Sc3Al2N5 (Immm); MACE-MPA-0+D3(BJ) (machine-learned potential); cell volume 202.9 Å³; number of formula units Z 2
LaAgO (P4/nmm); DFT-r2SCAN; cell volume 127.9 Å³; number of atoms in the cell 6
SnSi2 (P6/mmm); GFN1-xTB (tight binding); cell volume (Z = 1) 51.28 Å³
HfZrVN3 (Imm2); SevenNet-l3i5 (machine-learned potential); cell volume 132.5 Å³; number of formula units Z 2
CaBiVO5 (Pbca); DFT-r2SCAN; cell volume 949.8 Å³; number of atoms in the cell 64; volume per atom 14.84 Å³
Ti2Ir3O10 (Cmmm); DFT-r2SCAN; cell volume 633.6 Å³; number of atoms in the cell 60
In2Ga4S9 (P-4n2); r²SCAN+rVV10; cell volume (30 atoms) 693.3 Å³
TiO2 (P3221); rigid-ion Morse (force field); cell volume 172.7 Å³; number of atoms in the cell 9; volume per atom 19.19 Å³